DFT results

With r2SCAN meta-GGA, we obtain for SrPtZn$_2$Sn (space group Imm2) a number of electrons in occupied 5p states per Sn atom of 3.6 and a centre of gravity of the occupied Sn 5p states with respect to the Fermi energy of -2.99 eV. Calculations on C$_6$H$_{14}$ClNO (space group P2$_1$) with r2SCAN+rVV10 yield a number of electrons in occupied 2p states per C atom of 2.9, a centroid of the occupied C 2p PDOS (E$_{VBM}$ = 0) of -4.74 eV, a number of electrons in occupied 1s states per H atom of 0.7, a centroid of the occupied H 1s PDOS (E$_{VBM}$ = 0) of -5.01 eV, a number of electrons in occupied 2p states per O atom of 4.3 and a centroid of the occupied O 2p PDOS (E$_{VBM}$ = 0) of -2.94 eV. With r2SCAN meta-GGA, we obtain for BiSc$_2$O$_2$ (space group I4/mmm) a number of electrons in occupied 2p states per O atom of 4.9 and a centre of gravity of the occupied O 2p states with respect to the Fermi energy of -5.73 eV. Calculations on Ca$_4$AuGa (space group C2/c) with r2SCAN meta-GGA yield a number of electrons in occupied 5d states per Au atom of 9.9, a centre of gravity of the occupied Au 5d states with respect to the Fermi energy of -4.70 eV, a number of electrons in occupied 4s states per Ga atom of 1.7, a centre of gravity of the occupied Ga 4s states with respect to the Fermi energy of -5.75 eV, a number of electrons in occupied 4p states per Ga atom of 3.4 and a centre of gravity of the occupied Ga 4p states with respect to the Fermi energy of -1.19 eV. Calculations on C$_2$H$_2$BF$_3$IN (space group P2$_1$/c) with r2SCAN+rVV10 yield a number of electrons in occupied 2p states per N atom of 3.6, a centroid of the occupied N 2p PDOS (E$_{VBM}$ = 0) of -5.73 eV, a number of electrons in occupied 5p states per I atom of 4.8, a centroid of the occupied I 5p PDOS (E$_{VBM}$ = 0) of -1.06 eV, a number of electrons in occupied 2p states per F atom of 5.5 and a centroid of the occupied F 2p PDOS (E$_{VBM}$ = 0) of -4.92 eV. With r2SCAN+U, we obtain for Ba2MgMo4O10(SeO3)4 (space group P1) a number of electrons in occupied 2p states per O atom of 4.8 and a centroid of the occupied O 2p PDOS (E$_{VBM}$ = 0) of -3.74 eV. Calculations on UK2CsF6 (space group R3) with r2SCAN+U yield a number of electrons in occupied 5p states per Cs atom of 5.9, a centroid of the occupied Cs 5p PDOS (E$_{VBM}$ = 0) of -10.17 eV, a number of electrons in occupied 3p states per K atom of 6.0, a centroid of the occupied K 3p PDOS (E$_{VBM}$ = 0) of -15.04 eV, a number of electrons in occupied 6d states per U atom of 0.9 and a centroid of the occupied U 6d PDOS (E$_{VBM}$ = 0) of -6.84 eV. Calculations on Ca7Ag2Au2 (space group Imm2) with r2SCAN meta-GGA yield a number of electrons in occupied 4d states per Ag atom of 9.9, a centre of gravity of the occupied Ag 4d states with respect to the Fermi energy of -5.12 eV, a number of electrons in occupied 5d states per Au atom of 9.9 and a centre of gravity of the occupied Au 5d states with respect to the Fermi energy of -4.85 eV. With r2SCAN meta-GGA, we obtain for Sr$_3$Cu$_2$Ga$_9$ (space group Immm) a number of electrons in occupied 3d states per Cu atom of 9.7, a centre of gravity of the occupied Cu 3d states with respect to the Fermi energy of -3.18 eV, a number of electrons in occupied 4s states per Ga atom of 1.2, a centre of gravity of the occupied Ga 4s states with respect to the Fermi energy of -6.48 eV, a number of electrons in occupied 4p states per Ga atom of 2.4 and a centre of gravity of the occupied Ga 4p states with respect to the Fermi energy of -3.00 eV. Calculations on K$_3$SmGa$_3$B$_{12}$S$_{12}$I (space group P6$_3$22) with r2SCAN meta-GGA yield a number of electrons in occupied 3p states per K atom of 6.0, a centroid of the occupied K 3p PDOS (E$_{VBM}$ = 0) of -13.15 eV, a number of electrons in occupied 5d states per Sm atom of 1.5, a number of electrons in occupied 4s states per Ga atom of 1.0, a centroid of the occupied Ga 4s PDOS (E$_{VBM}$ = 0) of -6.93 eV and a number of electrons in occupied 4p states per Ga atom of 1.6. Calculations on Rb2NaUI6 (space group P21/c) with r2SCAN+U yield a number of electrons in occupied 4p states per Rb atom of 6.0, a centroid of the occupied Rb 4p PDOS (E$_{VBM}$ = 0) of -11.16 eV, a number of electrons in occupied 6d states per U atom of 1.8, a number of electrons in occupied 5f states per U atom of 3.2, a centroid of the occupied U 5f PDOS (E$_{VBM}$ = 0) of -0.10 eV and a number of electrons in occupied 5p states per I atom of 5.5. Calculations on Ba$_5$PdAu$_4$ (space group P4/mmm) with r2SCAN meta-GGA yield a number of electrons in occupied 5p states per Ba atom of 6.0, a centre of gravity of the occupied Ba 5p states with respect to the Fermi energy of -14.27 eV, a number of electrons in occupied 4d states per Pd atom of 9.7, a centre of gravity of the occupied Pd 4d states with respect to the Fermi energy of -2.48 eV, a number of electrons in occupied 5d states per Au atom of 9.8 and a centre of gravity of the occupied Au 5d states with respect to the Fermi energy of -4.60 eV. With r2SCAN meta-GGA, we obtain for LaAu$_3$Ga$_3$ (space group Pmmn) a number of electrons in occupied 4s states per Ga atom of 1.3, a centre of gravity of the occupied Ga 4s states with respect to the Fermi energy of -6.48 eV, a number of electrons in occupied 4p states per Ga atom of 2.2 and a centre of gravity of the occupied Ga 4p states with respect to the Fermi energy of -3.61 eV. Calculations on BaMg2Ga2 (space group I4/mmm) with r2SCAN meta-GGA yield a number of electrons in occupied 5p states per Ba atom of 6.0, a centre of gravity of the occupied Ba 5p states with respect to the Fermi energy of -13.48 eV, a number of electrons in occupied 4s states per Ga atom of 1.5, a centre of gravity of the occupied Ga 4s states with respect to the Fermi energy of -6.02 eV, a number of electrons in occupied 4p states per Ga atom of 3.2 and a centre of gravity of the occupied Ga 4p states with respect to the Fermi energy of -1.58 eV. With r2SCAN meta-GGA, we obtain for La$_2$Ni$_3$AuSn$_4$ (space group P$\bar{4}$m2) a number of electrons in occupied 5d states per Au atom of 9.6, a centre of gravity of the occupied Au 5d states with respect to the Fermi energy of -5.20 eV, a number of electrons in occupied 5s states per Sn atom of 1.4, a centre of gravity of the occupied Sn 5s states with respect to the Fermi energy of -7.72 eV, a number of electrons in occupied 5p states per Sn atom of 2.9 and a centre of gravity of the occupied Sn 5p states with respect to the Fermi energy of -2.93 eV. Calculations on Ba4Sr3 (space group I4/mmm) with r2SCAN meta-GGA yield a number of electrons in occupied 5p states per Ba atom of 6.0 and a centre of gravity of the occupied Ba 5p states with respect to the Fermi energy of -14.78 eV. Calculations on Na$_4$Si$_{23}$ (space group Pm$\bar{3}$n) with r2SCAN meta-GGA yield a number of electrons in occupied 3p states per Si atom of 2.9 and a centre of gravity of the occupied Si 3p states with respect to the Fermi energy of -4.50 eV. With r2SCAN meta-GGA, we obtain for MgInSn$_2$ (space group Cmcm) a number of electrons in occupied 5p states per Sn atom of 2.7 and a centre of gravity of the occupied Sn 5p states with respect to the Fermi energy of -2.86 eV. With r2SCAN meta-GGA, we obtain for Na4ReN3 (space group Cc) a number of electrons in occupied 5d states per Re atom of 4.7, a centroid of the occupied Re 5d PDOS (E$_{VBM}$ = 0) of -2.89 eV, a number of electrons in occupied 2p states per N atom of 4.3 and a centroid of the occupied N 2p PDOS (E$_{VBM}$ = 0) of -2.01 eV. With r2SCAN meta-GGA, we obtain for KLuBeF$_6$ (space group P2$_1$/m) a number of electrons in occupied 3p states per K atom of 6.0, a centroid of the occupied K 3p PDOS (E$_{VBM}$ = 0) of -9.72 eV, a number of electrons in occupied 5d states per Lu atom of 1.0, a centroid of the occupied Lu 5d PDOS (E$_{VBM}$ = 0) of -2.82 eV, a number of electrons in occupied 4f states per Lu atom of 14 and a centroid of the occupied Lu 4f PDOS (E$_{VBM}$ = 0) of -0.25 eV. Calculations on CeYS$_3$ (space group Pnma) with r2SCAN meta-GGA yield a number of electrons in occupied 5d states per Ce atom of 1.8, a number of electrons in occupied 4f states per Ce atom of 1.2, a centroid of the occupied Ce 4f PDOS (E$_{VBM}$ = 0) of -0.41 eV, a number of electrons in occupied 4d states per Y atom of 1.7, a number of electrons in occupied 3p states per S atom of 4.7 and a centroid of the occupied S 3p PDOS (E$_{VBM}$ = 0) of -3.16 eV. Calculations on RuPr3Cl3 (space group Pnma) with r2SCAN+rVV10 yield a number of electrons in occupied 5d states per Pr atom of 2.0, a centre of gravity of the occupied Pr 5d states with respect to the Fermi energy of -2.30 eV, a number of electrons in occupied 4d states per Ru atom of 7.4, a centre of gravity of the occupied Ru 4d states with respect to the Fermi energy of -1.79 eV, a number of electrons in occupied 3p states per Cl atom of 5.4 and a centre of gravity of the occupied Cl 3p states with respect to the Fermi energy of -5.96 eV. With r2SCAN+U, we obtain for CuFeAlO4 (space group P4122) a number of electrons in occupied 2p states per O atom of 5.2 and a centroid of the occupied O 2p PDOS (E$_{VBM}$ = 0) of -3.40 eV. Calculations on AgCuMg2As2 (space group Pm) with r2SCAN meta-GGA yield a number of electrons in occupied 4p states per As atom of 4.5 and a centre of gravity of the occupied As 4p states with respect to the Fermi energy of -3.65 eV. With r2SCAN meta-GGA, we obtain for CoRuAs$_6$ (space group C2/m) a number of electrons in occupied 4p states per As atom of 3.3 and a centre of gravity of the occupied As 4p states with respect to the Fermi energy of -3.16 eV. Calculations on Sr$_5$Cr$_3$O$_{12}$F (space group P6$_3$) with r2SCAN+U yield a number of electrons in occupied 3d states per Cr atom of 3.9, a centroid of the occupied Cr 3d PDOS (E$_{VBM}$ = 0) of -5.03 eV, a number of electrons in occupied 2p states per O atom of 5.0, a centroid of the occupied O 2p PDOS (E$_{VBM}$ = 0) of -4.00 eV, a number of electrons in occupied 2p states per F atom of 5.8 and a centroid of the occupied F 2p PDOS (E$_{VBM}$ = 0) of -4.71 eV. With r2SCAN+U, we obtain for SrCuIrO$_5$ (space group C2/c) a number of electrons in occupied 3d states per Cu atom of 9.2, a centre of gravity of the occupied Cu 3d states with respect to the Fermi energy of -4.05 eV, a number of electrons in occupied 5d states per Ir atom of 6.1, a centre of gravity of the occupied Ir 5d states with respect to the Fermi energy of -5.26 eV, a number of electrons in occupied 2p states per O atom of 5.0 and a centre of gravity of the occupied O 2p states with respect to the Fermi energy of -3.49 eV. Calculations on WNi$_9$Ge$_2$ (space group P4/mmm) with r2SCAN meta-GGA yield a number of electrons in occupied 5d states per W atom of 5.0, a centre of gravity of the occupied W 5d states with respect to the Fermi energy of -4.24 eV, a number of electrons in occupied 3d states per Ni atom of 8.9, a centre of gravity of the occupied Ni 3d states with respect to the Fermi energy of -2.47 eV, a number of electrons in occupied 4s states per Ge atom of 1.5 and a centre of gravity of the occupied Ge 4s states with respect to the Fermi energy of -10.17 eV. With r2SCAN meta-GGA, we obtain for Na$_3$Np$_3$ZrS$_8$ (space group R$\bar{3}$m) a number of electrons in occupied 6d states per Np atom of 1.9, a number of electrons in occupied 5f states per Np atom of 4.2, a centroid of the occupied Np 5f PDOS (E$_{VBM}$ = 0) of -0.78 eV, a number of electrons in occupied 4d states per Zr atom of 2.5, a number of electrons in occupied 3p states per S atom of 4.7 and a centroid of the occupied S 3p PDOS (E$_{VBM}$ = 0) of -3.43 eV. Calculations on AcIO5 (space group C2/c) with r2SCAN meta-GGA yield a number of electrons in occupied 2p states per O atom of 4.8 and a centroid of the occupied O 2p PDOS (E$_{VBM}$ = 0) of -2.26 eV. With r2SCAN+U, we obtain for BiMnGeO$_5$ (space group C2/c) a number of electrons in occupied 4s states per Ge atom of 0.5, a centroid of the occupied Ge 4s PDOS (E$_{VBM}$ = 0) of -7.40 eV, a number of electrons in occupied 4p states per Ge atom of 1.0, a centroid of the occupied Ge 4p PDOS (E$_{VBM}$ = 0) of -4.50 eV, a number of electrons in occupied 2p states per O atom of 5.0 and a centroid of the occupied O 2p PDOS (E$_{VBM}$ = 0) of -2.89 eV. Calculations on Cs$_2$SrCdSb$_2$ (space group Pmc2$_1$) with r2SCAN+rVV10 yield a number of electrons in occupied 5p states per Sb atom of 4.8 and a centroid of the occupied Sb 5p PDOS (E$_{VBM}$ = 0) of -1.26 eV.